Calculated properties

According to HSE06 hybrid DFT, calcium molybdate (P4/nbm, No. 125) has a unit cell volume (Z = 2) of 156.1 Å³.
According to DFT-LDA, ordered In0.5Ga0.5S0.5Se0.5 (Pmn21, No. 31) (remark: doubtful: it relaxed to a cell whose proportions differ from the given one's by over 8%) has a volume of the conventional unit cell (8 atoms) of 176.2 Å³ and a volume per atom of 22.03 Å³.
At the r²SCAN+rVV10 level, Tl2SnS3 (P21/m, No. 11) shows a unit cell volume of 304.4 Å³ and a number of atoms in the cell of 12.
At the DFT (PBEsol) level, LaCoInGa (Cmmm, No. 65) shows a volume of the conventional unit cell (Z = 4) of 334.4 Å³ and a volume per atom of 20.90 Å³.
At the DFT (PBEsol) level, KSbO3 (R-3) shows a cell volume (hexagonal axes) of 463.3 Å³ and a number of atoms in the cell of 30.
According to r2SCAN meta-GGA, Ca3Ta2O8 (P1) has a unit-cell volume (39 atoms) of 498.8 Å³.
At the r²SCAN+D3(BJ)-ATM level, Ti2Rh (I4/mmm, No. 139) shows a unit cell volume (6 atoms) of 90.39 Å³ and a volume per atom of 15.07 Å³.
At the MACE-MPA-0 (machine-learned potential) level, V4NiGa (Cmmm, No. 65) shows a conventional cell volume of 160.3 Å³, a number of atoms in the cell of 12 and a volume per atom of 13.36 Å³.
According to r2SCAN meta-GGA, Hf4ZrTi3O4 (Cm) has a cell volume V of 341.0 Å³ and a number of formula units Z of 2.
At the r2SCAN meta-GGA level, Mo6Co5Si7 (C2/m) shows a unit cell volume (Z = 2) of 436.0 Å³ and a volume per atom of 12.11 Å³.
At the r2SCAN meta-GGA level, Heusler ScPd2Al (Fm-3m, No. 225) shows a unit cell volume (16 atoms) of 255.2 Å³.
At the DFT (PBE) level, HgZnTe2 (P3m1, No. 156) shows a unit cell volume of 132.6 Å³ and a number of formula units Z of 1.